DFT results

compound & space group & method & calculated band gap [eV] & experiment \\
\hline
Ga₄Sb₃As & I4̄2m, no. 121 & r2SCAN meta-GGA & 0.43 & GaAs0.25Sb0.75 (alloy, F-43m): band gap = 0.68 eV (polycrystal, 300 K, optical) \\